monoclinic MgCu2SiSeTe3 (space group No. 8), (001)-plane biaxial strain: +1.5% by BLYP → volume 29.1 Å³/atom
tetragonal Ti3MoAl2 (space group No. 123) by r2SCAN → net magnetic moment 0.00 μB/atom
ZrTi3B2S2 (space group P3m1) by SevenNet-0 (machine-learned potential) → lowest optical phonon at the zone centre (negative if imaginary) 97.71 cm⁻¹
orthorhombic ScIr5 (space group No. 65) by r2SCAN → elastic constant (C11) 473 GPa, elastic constant (C12) 203 GPa, elastic constant (C13) 213 GPa, elastic constant (C22) 458 GPa, elastic constant (C23) 196 GPa, elastic constant (C33) 478 GPa